calcium tantalum oxynitride (I4/mcm, tetragonal) / DFT (r2SCAN) / Ta–O nearest-neighbor distance: 2.01 angstrom / Ta–N nearest-neighbor distance: 2.04 angstrom / Ca–O nearest-neighbor distance: 2.46 angstrom
AuO (C2/m, monoclinic) / r²SCAN+rVV10 / Au–O nearest-neighbor distance: 2.02 angstrom
PbFe2(P2O7)2 (P-1) / r²SCAN+U / P–O nearest-neighbor distance: 1.50 angstrom / Fe–O nearest-neighbor distance: 1.96 angstrom / Pb–O nearest-neighbor distance: 2.51 angstrom
CdTlClF2 (P4mm, tetragonal) / r²SCAN+rVV10 / Cd–F nearest-neighbor distance: 2.22 angstrom / Cd–Cl nearest-neighbor distance: 2.53 angstrom / Tl–F nearest-neighbor distance: 2.82 angstrom